- MgTi₂In₃ in P4/mmm: DFT-r2SCAN Ti 3d PDOS per atom integrated over occupied states 2.9, EF-referenced center of mass of the occupied Ti 3d partial DOS -1.25 eV, In 5s PDOS per atom integrated over occupied states 1.2, EF-referenced center of mass of the occupied In 5s partial DOS -6.06 eV, In 5p PDOS per atom integrated over occupied states 2.6, EF-referenced center of mass of the occupied In 5p partial DOS -3.10 eV
- NbCuP2 in Pnma: DFT-r2SCAN Nb 4d PDOS per atom integrated over occupied states 4.4, EF-referenced center of mass of the occupied Nb 4d partial DOS -3.51 eV, Cu 3d PDOS per atom integrated over occupied states 9.6, EF-referenced center of mass of the occupied Cu 3d partial DOS -3.94 eV, P 3p PDOS per atom integrated over occupied states 3.6, EF-referenced center of mass of the occupied P 3p partial DOS -4.31 eV
- IrAsSe in Pbca: DFT-r2SCAN Se 4p PDOS per atom integrated over occupied states 4.3, selenium 4p band centre (filled states only, valence band top at zero) -4.05 eV
- CaRh4As12 in Im-3: DFT-r2SCAN Rh 4d PDOS per atom integrated over occupied states 8.2, EF-referenced center of mass of the occupied Rh 4d partial DOS -3.91 eV, As 4s PDOS per atom integrated over occupied states 1.7, EF-referenced center of mass of the occupied As 4s partial DOS -11.88 eV, As 4p PDOS per atom integrated over occupied states 3.4, EF-referenced center of mass of the occupied As 4p partial DOS -4.41 eV
- LaMnRhSi₂ in I4̄m2: DFT-r2SCAN Rh 4d PDOS per atom integrated over occupied states 8.4, EF-referenced center of mass of the occupied Rh 4d partial DOS -2.99 eV, Si 3p PDOS per atom integrated over occupied states 3.0, EF-referenced center of mass of the occupied Si 3p partial DOS -3.25 eV
- Sc₃AsS₂ in P3̄m1: DFT-r2SCAN S 3p PDOS per atom integrated over occupied states 4.8, EF-referenced center of mass of the occupied S 3p partial DOS -5.56 eV
- Sr₃In₂Sn₄ in C2/m: DFT-r2SCAN In 5s PDOS per atom integrated over occupied states 1.2, EF-referenced center of mass of the occupied In 5s partial DOS -5.60 eV, In 5p PDOS per atom integrated over occupied states 2.1, EF-referenced center of mass of the occupied In 5p partial DOS -3.00 eV, Sn 5s PDOS per atom integrated over occupied states 1.6, EF-referenced center of mass of the occupied Sn 5s partial DOS -6.82 eV
- Tl4AsI7 in C2/m: r2SCAN+rVV10 Tl 6s PDOS per atom integrated over occupied states 2.0, thallium 6s band centre (filled states only, valence band top at zero) -4.29 eV, Tl 6p PDOS per atom integrated over occupied states 0.9, As 4s PDOS per atom integrated over occupied states 1.9, arsenic 4s band centre (filled states only, valence band top at zero) -10.39 eV, As 4p PDOS per atom integrated over occupied states 2.8
- Sr₂YBiO₆ in Pn3̄: DFT-r2SCAN Y 4d PDOS per atom integrated over occupied states 1.3, yttrium 4d band centre (filled states only, valence band top at zero) -2.03 eV, Bi 6s PDOS per atom integrated over occupied states 0.9, bismuth 6s band centre (filled states only, valence band top at zero) -8.04 eV, Bi 6p PDOS per atom integrated over occupied states 1.1, bismuth 6p band centre (filled states only, valence band top at zero) -3.50 eV
- CeZr2GeO8 in I-42m: DFT-r2SCAN Ge 4s PDOS per atom integrated over occupied states 0.6, germanium 4s band centre (filled states only, valence band top at zero) -6.85 eV, Ge 4p PDOS per atom integrated over occupied states 0.9, germanium 4p band centre (filled states only, valence band top at zero) -4.07 eV, O 2p PDOS per atom integrated over occupied states 4.9, oxygen 2p band centre (filled states only, valence band top at zero) -2.22 eV
- Sc₈InGa₂ in Immm: DFT-r2SCAN Ga 4s PDOS per atom integrated over occupied states 1.3, EF-referenced center of mass of the occupied Ga 4s partial DOS -6.54 eV, Ga 4p PDOS per atom integrated over occupied states 2.9, EF-referenced center of mass of the occupied Ga 4p partial DOS -2.00 eV
- ZnIn₅ in C2/m: DFT-r2SCAN Zn 3d PDOS per atom integrated over occupied states 10, EF-referenced center of mass of the occupied Zn 3d partial DOS -7.54 eV, In 5s PDOS per atom integrated over occupied states 1.3, EF-referenced center of mass of the occupied In 5s partial DOS -4.63 eV, In 5p PDOS per atom integrated over occupied states 1.9, EF-referenced center of mass of the occupied In 5p partial DOS -3.66 eV